Computed values

compound, space group, method, remark, result
CdZnTe2, Pmn21, PBE+D3, -, volume of the unit cell 249.7 Å³; number of atoms in the cell 8
Ba2PdH4, I4/mmm, hybrid DFT (HSE06), -, volume of the unit cell 251.7 Å³; number of formula units Z 2; volume per atom 17.98 Å³
La2MoO6, I-42m, DFT (r2SCAN), -, conventional cell volume (Z = 2) 298.1 Å³
PdTa2Te5Se, Cm, optB88-vdW, -, conventional cell volume (18 atoms) 509.0 Å³
LaBiAl2O6, Imm2, DFT (r2SCAN), -, conventional cell volume (20 atoms) 220.0 Å³; volume per atom 11.00 Å³
NbNi2, Fmmm, DFT (r2SCAN), -, unit-cell volume 155.9 Å³; number of formula units Z 4
PtCo3Al4, Im-3m, hybrid DFT (HSE06), doubtful, volume of the conventional unit cell (16 atoms) 204.7 Å³
KGaSiS4, I-4, DFT-PBEsol, -, cell volume V 342.8 Å³; number of atoms in the cell 14
TiVSi2, Pmc2_1, PET-OMat-S (machine-learned potential), -, unit cell volume 112.0 Å³; number of atoms in the cell 8; volume per atom 14.00 Å³
elpasolite Cs2NaYCl6, -, DFT-PBEsol, -, unit cell volume 1210 Å³; number of atoms in the cell 40
HfTaZr2Ti4Si8, Cm, PET-OMat-S (machine-learned potential), -, conventional cell volume 510.2 Å³; number of formula units Z 2; volume per atom 15.94 Å³
Cs3Pu2Br9, P-3m1, r2SCAN+rVV10, -, unit cell volume (14 atoms) 532.3 Å³
alpha-Ta2C, -, hybrid DFT (HSE06), -, volume of the unit cell 41.22 Å³; number of formula units Z 1
C15 HfV2, -, DFT-PBE, -, cell volume 391.9 Å³; number of atoms in the cell 24
ScZrCoRu, P4mm, DFT (r2SCAN), -, volume of the unit cell (Z = 1) 66.00 Å³
TiNbSiC, P6_3mc, DFT (r2SCAN), -, cell volume V (8 atoms) 106.6 Å³
TiW2, Fmmm, EAM (force field), -, unit cell volume 197.2 Å³; number of atoms in the cell 12; volume per atom 16.44 Å³
PbSnS2, R-3m, PET-OMat-S (machine-learned potential), -, unit cell volume (hexagonal axes) 312.0 Å³; number of atoms in the cell 12; volume per atom 26.00 Å³
Ni8CN, P4/mmm, MACE-MPA-0 (machine-learned potential), -, volume of the conventional unit cell (10 atoms) 101.1 Å³
α-Cs3Sb2Cl9, P321, r2SCAN0, -, unit cell volume (Z = 1) 473.6 Å³; volume per atom 33.83 Å³
UTi4N4, I4/m, DFT (r2SCAN), -, unit cell volume 210.6 Å³; number of atoms in the cell 18; volume per atom 11.70 Å³
TiV2Mo, Fm-3m, DFT-PBEsol, -, unit cell volume 227.6 Å³; number of atoms in the cell 16
Sc2BiSbSe2, P4mm, DFT-PBEsol, -, conventional cell volume 143.1 Å³; number of atoms in the cell 6
In3Ga2As3Sb2, R3m, PET-OMat-S+D3(BJ) (machine-learned potential), -, "conventional cell volume (hexagonal axes, 30 atoms) 861.8 Å³"